C18H28N4O2S2Si (P-1) was studied in r²SCAN+rVV10, where its effective electron mass at 14° to the a* axis equals 4.5 m0, its effective electron mass at 19° to the b* axis equals 12 m0 and its effective mass mn* for electrons 11° away from the c axis equals 25 m0.
Within r2SCAN, trigonal Ba3MgRe2N6 (P-3m1, #164) is found to have a me* (∥ ab) of 0.91 m0 and an electron effective mass along the c axis of 0.88 m0.
Within r2SCAN, TlEr2Cu3S5 (Cmcm) is found to have an effective electron mass in the a direction of 0.55 m0, an effective electron mass in the b direction of 1.9 m0 and an electron effective mass along the c axis of 2.0 m0.
Tl3MnV2F9 (P-3m1) was studied in r²SCAN+U, where its me* (∥ ab) equals 0.47 m0 and its electron effective mass along the c axis equals 0.46 m0.
orthorhombic BaNiC2 (Amm2, #38) was studied in r2SCAN, where its effective electron mass in the b direction equals 1.1 m0, its effective electron mass in the a direction equals 1.2 m0 and its electron effective mass along the c axis equals 1.4 m0.
Within r²SCAN+rVV10, rhombohedral Ga2SnBr6 (R3, #146) is found to have a me* (∥ ab) of 0.68 m0 and an electron effective mass along the c axis of 1.7 m0.
Within r²SCAN+rVV10, monoclinic C5H8NO3PS (P2_1/c, #14) is found to have an effective electron mass in the a direction of 3.3 m0 and an effective electron mass in the b direction of 38 m0.
monoclinic tristrontium tungstate (Sr3WO6) (C2/m, #12) was studied in r2SCAN, where its effective electron mass in the b direction equals 0.68 m0, its effective mass mn* for electrons 10° away from the c axis equals 1.0 m0 and its effective electron mass at 10° to the a* axis equals 3.3 m0.